Computed values

Formula & Symmetry & System & Theory & Remark & Result \\
\hline
rhombohedral silver indium oxide (01$\bar{1}$2)/cubic strontium titanate (110) heterostructure & - & - & r2SCAN+rVV10 with HSE06 band edges & - & hole barrier from AgInO$_{2}$ into SrTiO$_{3}$ 0.917 eV; electron barrier from SrTiO$_{3}$ into AgInO$_{2}$ -0.801 eV \\
monoclinic Mo$_{2}$Cr$_{4}$Al$_{3}$C$_{3}$ & C2/c, No. 15 & - & DFT (r2SCAN) & - & average atomic basin volume of molybdenum from Bader analysis 15.7 Å3; average atomic basin volume of chromium from Bader analysis 11.1 Å3; average atomic basin volume of aluminum from Bader analysis 12.7 Å3; average atomic basin volume of carbon from Bader analysis 9.4 Å3 \\
rhombohedral GeWF$_{6}$ & R$\bar{3}$, No. 148 & - & r2SCAN+U & - & heat of formation -2.42 eV per atom \\
MnAl2O4 spinel & Fd-3m & - & r2SCAN0 & - & cell volume per atom 9.7 Å³ per atom \\
SrCaTeSe & R3m & Te on Se's site, in the growth that favours it most & r2SCAN+rVV10 with HSE06 band edges & - & ΔE$_{f}$(q = 0) with the Fermi energy at the VBM -0.03 eV \\
InGeS3 & C2/m & -3% biaxial strain in the (001) plane & rVV10 & doubtful: this method may have relaxed the cell to another structure than the given one; without LO-TO splitting & ω$_{max}$(Γ) 419 cm-1 \\
Dy3GaS6 & Cmc21 & - & DFT (r2SCAN) & - & main component V$_{zz}$ of the EFG tensor at Ga -2.69 ×10²¹ V/m²; EFG asymmetry (Ga) 0.93; modulus of the gallium nuclear quadrupole coupling e²Qq/h 11.1 MHz; highest ν$_{NQR}$(Ga) 6.30 MHz \\
orthorhombic Ir$_{4}$Cu$_{2}$B$_{3}$ & Amm2, No. 38 & - & DFT (r2SCAN) & - & absorption cross section per particle volume (C$_{abs}$/V) for a small sphere immersed in water, 400 to 700 nm 12 μm²/μm³; absorption cross section per particle volume (C$_{abs}$/V) for a small sphere immersed in water, 700 to 1350 nm 6.7 μm²/μm³ \\
monoclinic YSc$_{5}$N$_{6}$ & C2/m, No. 12 & O-on-N substitution (ON), 4i site at (0.26, 0, 0.74), under the growth conditions most favorable for the defect & r2SCAN with HSE06 band edges & further charges may be stable; Its formation energy is below zero at every Fermi level, so either the crystal takes up this defect in bulk, or a competing phase that would limit it isn't listed & defect formation energy with E$_{F}$ halfway between the VBM and CBM -0.98 eV \\
2H-barium cobaltate & - & - & r2SCAN+U & - & ab-plane hole mass 1.9 m_0; m$_{h}$* (∥ c) 3.8 m_0 \\
monoclinic Na$_{2}$Ba$_{2}$B$_{10}$O$_{17}$(OH)$_{2}$ & C2, No. 5 & n-type conduction & r2SCAN+SOC & - & Seebeck coefficient S at T = 300 K and doping concentration 1e+18 cm⁻³ -438 μV K⁻¹; Seebeck coefficient S at T = 300 K and doping concentration 1e+19 cm⁻³ -245 μV K⁻¹; Seebeck coefficient S at T = 300 K and doping concentration 1e+20 cm⁻³ -87 μV K⁻¹; Seebeck coefficient S at T = 300 K and doping concentration 1e+21 cm⁻³ -18 μV K⁻¹ \\
tetragonal LaHf$_{2}$Ir$_{2}$ & I4/mmm, No. 139 & - & DFT (r2SCAN) & - & imaginary part of the dielectric constant due to interband transitions at 0.5 eV 53; imaginary part of the dielectric constant due to interband transitions at 0.75 eV 28; imaginary part of the dielectric constant due to interband transitions at 1 eV 23; imaginary part of the dielectric constant due to interband transitions at 1.25 eV 22; imaginary part of the dielectric constant due to interband transitions at 1.5 eV 23; imaginary part of the dielectric constant due to interband transitions at 2 eV 22 \\
rhombohedral VF$_{3}$ (vanadium trifluoride) & R$\bar{3}$c, No. 167 & - & r2SCAN+U & - & maximum atomic magnetic moment μ$_{max}$ 1.54 μ_B; magnetisation μ$_{0M}$ 0.47 T; energy advantage of parallel spin alignment over the best alternative arrangement 4 meV per magnetic atom \\
sodium vanadium jarosite (NaV$_{3}$(SO$_{4}$)$_{2}$(OH)$_{6}$) & - & - & r2SCAN+U & - & computed E$_{g}$ 1.50 eV \\
Fe3PtAs4 & Pm & - & DFT (r2SCAN) & - & magnetic moment per atom 0.28 μ_B/atom \\
Pb3(B3O7)(NO3) & Pnma & - & r2SCANh & - & computed E$_{g}$ 4.40 eV \\
YbAuIn & P-62m & - & DFT (r2SCAN) & - & ρ × λ (worst axis) 19.1 ×10⁻¹⁶ Ω m² \\
PbGe9 & R3m & - & hybrid DFT (HSE06) & - & DOS within ~0.2 eV of E$_{F}$ 0.043 states/eV per atom \\
orthorhombic HoRhZn & Pnma, No. 62 & - & DFT (r2SCAN) & - & ρ 10.09 g/cm3; decomposition energy ΔE$_{d}$ (compound minus competing phases) -21 meV atom⁻¹; electronic DOS g(E$_{F}$) 0.44 per eV per atom \\
tetragonal Sr$_{2}$In$_{7}$Sn & P$\bar{4}$m2, No. 115 & - & DFT (r2SCAN) & elastically unstable & elastic constant C$_{11}$ 42.2 GPa; elastic constant C$_{12}$ 50.8 GPa; elastic constant C$_{13}$ 28.0 GPa; elastic constant C$_{33}$ 74.4 GPa; elastic constant C$_{44}$ 17.1 GPa; elastic constant C$_{66}$ 9.4 GPa \\
BiIrTi6 & Pm-3, cubic & pressure: 3 GPa & r2SCAN+SOC & - & cell volume per atom 16.6 Å³ per atom \\
cubic PtS$_{2}$ (platinum disulphide) & Fd$\bar{3}$m, No. 227 & - & DFT (r2SCAN) & - & energy offset between the first and second valence bands 0.00 eV \\
MgMn2Ge4O12 & C2 & - & r2SCAN+U & - & energy above the convex hull 65 meV atom⁻¹; ρ 4.50 g/cm3 \\
rhombohedral cadmium metastannate & - & - & DFT (r2SCAN) & - & wavenumber of the lowest-lying optical phonon at the Brillouin zone centre (negative if imaginary) 108.7 cm-1; lattice thermal conductivity (κ$_{xx}$ + κ$_{yy}$ + κ$_{zz}$)/3 at 300 K 8.406 W/mK; κ$_{lat}$ ⊥ c at 300 K 9.357 W/mK; c-axis lattice thermal conductivity at 300 K 6.505 W/mK; direction-averaged lattice contribution to the thermal conductivity at 300 K with every element isotopically pure 8.533 W/mK \\